First-principles data

Ga2TeSe2 (Cc)
functional: rev-vdW-DF2
density: 5.22 g/cc
formation energy with respect to competing phases: 15 meV per atom

MnV₂S₆ (C2/m, #12)
functional: DFT-HSE06
theoretical band gap: 0.07 eV

CuZn2Ta2O8 (C2/c)
functional: DFT-r2SCAN
energy above the hull (EAH): 43 meV per atom
cohesive energy per atom: 5.76 eV/atom
density: 7.82 g/cc
formation enthalpy with spin-orbit coupling: -2.260 eV/atom

La₂FeCoGe₄ (Amm2, #38)
functional: DFT-r2SCAN
magnetic moment: 0.00 μB per atom

MgAg₅Al₂(312) surface (I4/mmm, #139)
functional: DFT-r2SCAN
surface energy γ: 1.05 J/m^2

Zn₂GeTe₄ (I4̄2m, #121), [100] axis strained uniaxially by -1.5%
functional: DFT-PBEsol
E_strained − E_unstrained: 0.672 meV per atom
uniaxial stress (tension positive): -0.481 GPa

layered perovskite La₂Ti₂O₇ (P2₁, #4)
functional: r²SCAN, of the electrons alone, at long wavelengths
n_max − n_min: 0.110
index of refraction: 2.273

VNb₃ (P4/mmm, #123)
functional: vdW-DF3-opt2
mean density of states in a window of roughly ±0.2 eV centred on EF: 1.678 states/eV per atom
⟨vF⟩: 4.065 10⁵ m/s

Y2O2IBr (P4mm)
functional: r²SCAN shifted to the HSE06 gap+SOC
refractive index in the long-wavelength limit: 2.06
electronic part of the relative permittivity (εel): 4.24
refractive index at 589 nm: 2.11
zero-frequency electronic birefringence Δn(0): 0.109
birefringence value (Δn) at λ = 589 nm: 0.120
Abbe number: 29

LaZn₂Ge₂ (I4/mmm, #139)
functional: DFT-r2SCAN
number of electrons in occupied 5d states per La atom: 2.3
La 5d-band center vs. EF (occupied states): -2.95 eV
number of electrons in occupied 4f states per La atom: 0.2
La 4f-band center vs. EF (occupied states): -1.51 eV
number of electrons in occupied 3d states per Zn atom: 9.9
Zn 3d-band center vs. EF (occupied states): -7.83 eV

Ba2OF2 (P42/mcm)
functional: r²SCAN shifted to the HSE06 gap
refractive index for 589 nm light polarised normal to the c axis: 1.68
real part of the refractive index for E ∥ c at 589 nm: 1.71

Cr(BF₄)₂ (C2/c, #15)
functional: DFT-HSE06
maximum magnitude of the atomic-sphere moment μ(Cr): 3.21 Bohr magnetons

MoPtNi₂(100) surface (I4/mmm, #139), film 7.5 angstroms in thickness
functional: DFT (LDA)
vacuum work function: 4.89 eV

Sc₂TiInN (P4/mmm, #123)
functional: DFT-r2SCAN
bulk modulus B: 122 GPa

NaBaNbS4 (P21/c)
functional: r²SCAN+rVV10
energy above the hull (EAH): 0.0 meV per atom
cohesive energy per atom: 4.83 eV/atom
density: 3.44 g/cc

IrPd3Ni4Si8 (Cm), neutral Pd vacancy (next to 2 Ni, 2 Pd and 6 Si), 32-atom cell
functional: DFT-HSE06
mean density of states in a window of roughly ±0.4 eV centred on EF: 0.219 states/eV per atom